Computed values

According to r2SCAN+rVV10, Ba2Ag3ZnSb4 [P-4m2] has an imaginary dielectric function ε$_{2}$ (interband only) at 0.5 eV of 20, an imaginary dielectric function ε$_{2}$ (interband only) at 0.75 eV of 9.5, an imaginary dielectric function ε$_{2}$ (interband only) at 1 eV of 6.6, an imaginary dielectric function ε$_{2}$ (interband only) at 1.25 eV of 6.9, an imaginary dielectric function ε$_{2}$ (interband only) at 1.5 eV of 7.4 and an imaginary dielectric function ε$_{2}$ (interband only) at 2 eV of 13.